Computed values

formula & space group & system & theory & remark & result \\
\hline
SrP3 & C2/m & electrons & r²SCAN + SOC & The undoped crystal's own electrons and holes change the coefficient by 10 μV/K or more up to 10¹⁸ per cm³ at 600 K and up to 10¹⁹ at 900 K, and the second set's often at heavier doping and lower temperature too. Those values hang on the gap, and on giving electrons and holes the same relaxation time. r2SCAN usually makes a gap too narrow. HSE06 gives these bands a gap of 0.96 eV & highest power factor over relaxation time (with a coefficient of at least 100 microvolt per K, 300 K) 7.6 ×10¹⁰ W/(m K² s) \\
YGaF6 & Fm-3m & electrons & HSE06 + SOC & - & highest power factor over relaxation time (300 K) 3.2 ×10¹⁰ W/(m K² s); highest power factor over relaxation time (600 K) 9.0 ×10¹⁰ W/(m K² s); highest power factor over relaxation time (900 K) 16 ×10¹⁰ W/(m K² s) \\
Zr$_3$O$_3$N$_2$ & Cm & electrons & r²SCAN + SOC & - & highest power factor over relaxation time (300 K) 9.6 ×10¹⁰ W/(m K² s); highest power factor over relaxation time (600 K) 20 ×10¹⁰ W/(m K² s); highest power factor over relaxation time (900 K) 28 ×10¹⁰ W/(m K² s) \\
YAgSeS & P21 & holes & HSE06 + SOC & - & highest power factor over relaxation time (with a coefficient of at least 100 microvolt per K, 600 K) 8.0 ×10¹⁰ W/(m K² s) \\
BaSiF$_6$ (barium silicofluoride) & R$\bar{3}$m & holes & r²SCAN + SOC & - & highest power factor over relaxation time (300 K) 8.2 ×10¹⁰ W/(m K² s); highest power factor over relaxation time (600 K) 18 ×10¹⁰ W/(m K² s); highest power factor over relaxation time (900 K) 22 ×10¹⁰ W/(m K² s) \\
Na2ZnGeO4 & Pc & holes & r²SCAN + SOC & The holes are so heavy that they may hop rather than move in bands, which the calculation assumes & highest power factor over relaxation time (300 K) 10 ×10¹⁰ W/(m K² s); highest power factor over relaxation time (600 K) 12 ×10¹⁰ W/(m K² s); highest power factor over relaxation time (900 K) 12 ×10¹⁰ W/(m K² s) \\
Al$_5$P$_3$S$_3$ & Pmm2 & electrons & r²SCAN + SOC & - & highest power factor over relaxation time (300 K) 7.3 ×10¹⁰ W/(m K² s); highest power factor over relaxation time (600 K) 22 ×10¹⁰ W/(m K² s); highest power factor over relaxation time (900 K) 38 ×10¹⁰ W/(m K² s) \\
RbInTe$_2$ & I4/mcm & holes & r²SCAN + SOC & - & highest power factor over relaxation time (with a coefficient of at least 100 microvolt per K, 300 K) 6.8 ×10¹⁰ W/(m K² s) \\
TlBa$_2$(OH)$_7$ & C2/c & holes & HSE06 + SOC & The holes are so heavy that they may hop rather than move in bands, which the calculation assumes & highest power factor over relaxation time (900 K) 5.2 ×10¹⁰ W/(m K² s) \\
BaSrCaMgSi$_2$O$_8$ & P3m1 & electrons & r²SCAN + SOC & - & highest power factor over relaxation time (with a coefficient of at least 100 microvolt per K, 300 K) 2.8 ×10¹⁰ W/(m K² s); highest power factor over relaxation time (with a coefficient of at least 100 microvolt per K, 600 K) 7.9 ×10¹⁰ W/(m K² s); highest power factor over relaxation time (with a coefficient of at least 100 microvolt per K, 900 K) 29 ×10¹⁰ W/(m K² s) \\
SrBiO$_3$ & P2$_1$/c & electrons & HSE06 + SOC & - & highest power factor over relaxation time (300 K) 5.9 ×10¹⁰ W/(m K² s); highest power factor over relaxation time (600 K) 21 ×10¹⁰ W/(m K² s); highest power factor over relaxation time (900 K) 40 ×10¹⁰ W/(m K² s) \\
Rb2Pd3S4 & Fmmm & electrons & r²SCAN + SOC & The undoped crystal's own electrons and holes change the coefficient by 10 μV/K or more up to 10¹⁸ per cm³ at 900 K, and the second set's often at heavier doping and lower temperature too. Those values hang on the gap, and on giving electrons and holes the same relaxation time. r2SCAN usually makes a gap too narrow. HSE06 gives these bands a gap of 2.20 eV & highest power factor over relaxation time (300 K) 20 ×10¹⁰ W/(m K² s); highest power factor over relaxation time (600 K) 36 ×10¹⁰ W/(m K² s); highest power factor over relaxation time (900 K) 39 ×10¹⁰ W/(m K² s) \\
Cd$_2$ZnS$_3$ & Imm2 & holes & HSE06 + SOC & - & highest power factor over relaxation time (with a coefficient of at least 100 microvolt per K, 300 K) 14 ×10¹⁰ W/(m K² s) \\
Sr$_3$Hf$_2$O$_7$ & Ccce & electrons & r²SCAN + SOC & - & highest power factor over relaxation time (with a coefficient of at least 100 microvolt per K, 300 K) 11 ×10¹⁰ W/(m K² s) \\
BaYCuS$_3$ & Cmcm & holes & r²SCAN + SOC & - & highest power factor over relaxation time (with a coefficient of at least 100 microvolt per K, 300 K) 8.2 ×10¹⁰ W/(m K² s) \\
La2GeI2 & R-3m & holes & HSE06 + SOC & - & highest power factor over relaxation time (300 K) 36 ×10¹⁰ W/(m K² s); highest power factor over relaxation time (600 K) 58 ×10¹⁰ W/(m K² s); highest power factor over relaxation time (900 K) 65 ×10¹⁰ W/(m K² s) \\